Computed values

When S substituting for O in palmierite-type Sr3P2O8 (6c site at fractional coordinates (0, 0, 0.33), growth optimized for forming this defect) is calculated with r²SCAN with HSE06 band edges, the formation energy with Fermi level at valence band top (charge +2) is -1.84 eV, the formation energy with Fermi level at valence band top (charge +1) is -0.15 eV, the formation energy with Fermi level at valence band top (charge 0) is 1.30 eV, the formation energy with Fermi level at valence band top (charge -1) is 8.39 eV and the formation energy with Fermi level at valence band top (charge -2) is 13.90 eV.
We ran r2SCAN meta-GGA on BiPd4Ba2As3 in P-4m2 and found that its resistivity times mean free path along worst axis is 72.1 ×10⁻¹⁶ Ω m².